Formula & Space group & Functional & Result \\
\hline
Ca4 In3 Li1 & Im-3m & DFT (r2SCAN) & unit cell volume 454.1 Å³; number of atoms in the cell 16 \\
Cd1 Cs1 Na1 Se2 & I-4m2 & r2SCAN+D3(BJ) & cell volume (Z = 2) 300.6 Å³ \\
Ag2 Nb1 O6 Ta1 & R3 & DFT-PBE & unit cell volume (hexagonal axes) 375.6 Å³; number of formula units Z 3 \\
Ge3 Si2 Sn1 & P3m1 & PET-OMat-S (machine-learned potential) & cell volume V (6 atoms) 146.6 Å³ \\
B4 Os1 Ta4 W1 & P4/mnc & DFT-PBE & unit cell volume (20 atoms) 242.4 Å³; volume per atom 12.12 Å³ \\
MgCdHg4S6 & Cm & DFT (r2SCAN) & cell volume V 609.7 Å³; number of formula units Z 2; volume per atom 25.40 Å³ \\
Hf2Zr3MoN6 & P-62m & HSEsol & cell volume V (Z = 1) 134.3 Å³; volume per atom 11.19 Å³ \\
TaVCN & P3m1 & DFT-PBEsol & cell volume V (4 atoms) 39.50 Å³ \\
lanthanum scandate (LaScO3) & R-3 & DFT (r2SCAN) & unit-cell volume (hexagonal axes) 431.0 Å³; number of formula units Z 6 \\
monoclinic AlGaO3 & - & DFT-PBEsol & volume of the conventional unit cell 202.0 Å³; number of formula units Z 4 \\
Ag1 Ca2 Ge3 Pt4 & P-4m2 & DFT (r2SCAN) & cell volume V (Z = 1) 190.3 Å³ \\
Zr3Fe2Au & P4/mmm & DFT-PBEsol & unit cell volume 99.50 Å³; number of formula units Z 1 \\
Rh3Zn2Sb & P-3m1 & SevenNet-l3i5 (machine-learned potential) & cell volume (Z = 1) 90.41 Å³ \\
rock-salt LaSb & Fm-3m & DFT-PBEsol & unit cell volume (Z = 4) 268.6 Å³ \\
C2 Ge2 Pb1 Si3 & P3m1 & rev-vdW-DF2 & conventional cell volume (8 atoms) 132.8 Å³ \\
calcium stannate (CaSnO3) & P4/mbm & DFT-PBEsol & unit cell volume (10 atoms) 126.0 Å³ \\
Cd3 Hg1 Te6 Zn2 & Cm & DFT (LDA) & conventional cell volume 753.4 Å³; number of formula units Z 2 \\
WGeSi & I4mm & DFT-PBEsol & unit cell volume 85.00 Å³; number of atoms in the cell 6 \\
Ag6 Al1 In1 & P4/mmm & DFT (r2SCAN) & unit cell volume (8 atoms) 140.0 Å³; volume per atom 17.51 Å³ \\
Al4 B2 Mo2 Ru1 & I-4m2 & DFT (r2SCAN) & conventional cell volume 442.4 Å³; number of formula units Z 4; volume per atom 12.29 Å³ \\
Be3 Cu8 O16 Zn1 & P-4m2 & DFT (r2SCAN) & cell volume V (28 atoms) 253.4 Å³; volume per atom 9.050 Å³ \\
Mg2RhPt9 & P4/mmm & DFT (r2SCAN) & unit-cell volume 181.2 Å³; number of formula units Z 1 \\
SrCaSb2N2 & Pm & DFT (r2SCAN) & cell volume (6 atoms) 135.0 Å³ \\
InAlB2N4 & I-42m & DFT (r2SCAN) & unit-cell volume 144.5 Å³; number of formula units Z 2 \\